Computed values

PbSnSTe [#25]
functional: PET-OMAD-S (machine-learned potential)
unit-cell volume: 228.1 Å³
number of atoms in the cell: 8

Fe3Co10Pt [P3m1]
functional: GGA-PBEsol
unit-cell volume: 154.4 Å³
number of atoms in the cell: 14
volume per atom: 11.03 Å³

La9Mn8Fe2As10 [Immm]
functional: GGA-PBE
unit-cell volume (58 atoms): 1191 Å³

Sr3AlN [#221]
functional: r²SCAN
unit-cell volume (Z = 1): 145.6 Å³

Mg2AsSb3 [#36]
functional: r²SCAN
unit-cell volume (24 atoms): 781.0 Å³

Rb2CeNb2O7 [#63]
functional: r2SCAN+U
unit-cell volume (Z = 4): 724.8 Å³

MgSO4 [I-4]
functional: revTPSS
unit-cell volume: 211.4 Å³
number of atoms in the cell: 12

BaSbO3 [#2]
functional: r²SCAN
unit-cell volume (40 atoms): 621.6 Å³

Tl(BF4)F2 [P21]
functional: r2SCAN+rVV10
unit-cell volume: 197.6 Å³
number of atoms in the cell: 16

InGa4As4P [Imm2]
functional: PET-MAD-S 1.6 (machine-learned potential)
unit-cell volume: 466.9 Å³
number of formula units Z: 2
volume per atom: 23.34 Å³

Ag4In [C2/m]
functional: r²SCAN
unit-cell volume: 181.3 Å³
number of formula units Z: 2
volume per atom: 18.13 Å³

MgCd2Sn2Te5 [I-4m2]
functional: r²SCAN
unit-cell volume: 774.2 Å³
number of formula units Z: 2

AuGaSSe [R3m]
functional: PBE+D3(BJ)
unit-cell volume (hexagonal axes): 259.3 Å³
number of formula units Z: 3
volume per atom: 21.61 Å³

Ta5V [P4/mmm]
functional: rev-vdW-DF2
unit-cell volume: 103.3 Å³
number of atoms in the cell: 6

TaNb2Si3C6 [#156]
functional: MS2
unit-cell volume (Z = 1): 146.3 Å³
volume per atom: 12.19 Å³

FeV2O6 [P1]
functional: r2SCAN+U
unit-cell volume (Z = 1): 135.1 Å³

SrNiZnGe2 [#107]
functional: GGA-PBEsol
unit-cell volume: 185.2 Å³
number of formula units Z: 2

W4S5Se3 [#156]
functional: PBE+D3(BJ)
unit-cell volume (12 atoms): 219.4 Å³

Hf2O [#164]
functional: mBEEF
unit-cell volume: 44.79 Å³
number of formula units Z: 1

CuSbTe2 (copper antimony ditelluride) [#160]
functional: GGA-PBE
unit-cell volume (hexagonal axes): 391.8 Å³
number of atoms in the cell: 12

B2 AlCo [Pm-3m]
functional: GGA-PBE
remark: doubtful
unit-cell volume: 23.19 Å³
number of formula units Z: 1
volume per atom: 11.60 Å³

TaVN2 [#187]
functional: r²SCAN
unit-cell volume (Z = 1): 39.06 Å³
volume per atom: 9.765 Å³

SrCa3Sn2O8 [#38]
functional: r²SCAN
unit-cell volume: 393.9 Å³
number of atoms in the cell: 28
volume per atom: 14.07 Å³

InNbO4 [P2/c]
functional: TM
unit-cell volume (Z = 2): 146.0 Å³

K2Na4Co2O5 [#136]
functional: r2SCAN+U
unit-cell volume: 407.9 Å³
number of atoms in the cell: 26

rock-salt yttrium monosulphide [#225]
functional: r²SCAN
unit-cell volume (Z = 4): 168.7 Å³

Mg4N [#221]
functional: GGA-PBE
unit-cell volume (Z = 1): 85.90 Å³

CrB-type ScSi [Cmcm]
functional: r²SCAN
unit-cell volume (8 atoms): 144.6 Å³

HfZrSiPd [#6]
functional: r²SCAN
unit-cell volume: 146.1 Å³
number of formula units Z: 2

K2Sc3Te6 [#12]
functional: r²SCAN
unit-cell volume (22 atoms): 759.7 Å³
volume per atom: 34.53 Å³

cubic Na3Sb [Fm-3m]
functional: PET-OMAD-S (machine-learned potential)
unit-cell volume (Z = 4): 413.7 Å³
volume per atom: 25.86 Å³

ZnSn3O4 [P4mm]
functional: DFT-LDA
unit-cell volume (Z = 1): 131.5 Å³
volume per atom: 16.43 Å³